DFT results

With DFT-r2SCAN, we obtain for CuZn2AlSe4 [I-42m] a volume per atom of 22.2 A^3/atom.
With DFT-r2SCAN, we obtain for Rb$_2$TbHoO$_4$ [P2/m] a volume per atom of 17.1 A^3/atom.